Computed values

- TlTaOCl4 [C2]: r2SCAN+rVV10 m*_e (∥ layers) 0.68 mₑ, electron DOS effective mass 3.0 mₑ, effective conduction band density of states (300 K) 1.3e+20 per cm³, ΔE to next CB 2.07 eV, effective mass of a hole (m*_h) 0.79 mₑ, hole effective mass parallel to the layers 0.59 mₑ
- monoclinic ScAu2Zn2 [P21/m, No. 11]: DFT (r2SCAN) average QTAIM charge of Sc 1.63 e, average QTAIM charge of Au -1.03 e, average QTAIM charge of Zn 0.21 e